{"compound": "YLuNi2Sb2", "space_group": "P-4m2", "method": "r2SCAN meta-GGA", "unit cell volume (Z = 1) [Å³]": 123.8}
{"compound": "K2Fe(CO3)2", "space_group": "C2/m", "method": "r2SCAN+U", "unit cell volume [Å³]": 268.6, "number of atoms in the cell": 22}
{"compound": "ScInSb2Te6", "space_group": "R3m", "method": "r2SCAN+rVV10", "unit cell volume (hexagonal axes) [Å³]": 955.2, "number of atoms in the cell": 30}
{"compound": "SrPdAu4", "space_group": "P-6m2", "method": "r2SCAN meta-GGA", "unit cell volume [Å³]": 124.1, "number of atoms in the cell": 6}
{"compound": "Mg2PbSbBr3", "space_group": "P4/mmm", "method": "PET-OMat-S (machine-learned potential)", "unit cell volume (Z = 1) [Å³]": 215.6, "volume per atom [Å³]": 30.81}
{"compound": "LuOCl", "space_group": "P63mc", "method": "r2SCAN+rVV10", "unit cell volume (Z = 4) [Å³]": 217.2, "volume per atom [Å³]": 18.10}
{"compound": "Li5Ni3Ti2O10", "space_group": "P-1", "method": "r2SCAN+U", "unit cell volume (Z = 1) [Å³]": 176.2}
{"compound": "Ta4V4Ga3Ge", "space_group": "P2/m", "method": "PET-OMat-S (machine-learned potential)", "unit cell volume [Å³]": 184.4, "number of formula units Z": 1}